First-principles data

## wollastonite-2M (CaSiO3), C replacing O (CO), Wyckoff 4e, x = 0.27, y = 0.12, z = 0.39
r2SCAN with HSE06 band edges results
(-/2-) thermodynamic transition level above the valence band edge: 5.24 eV
(-/2-) thermodynamic transition level below the conduction band edge: 1.47 eV

## MgIn3O [Pm-3m]
N12 results
frequency of the lowest Γ-point optical mode (negative values denote imaginary frequencies): -57.23 1/cm

## VSb [Pnma]
r2SCAN meta-GGA results
size of the spin moment per vanadium atom with spin-orbit interaction included: 2.07 μ_B

## Co3Ni4 [R3]
DFT (PBEsol) results
average volume per atom: 10.4 Å3/atom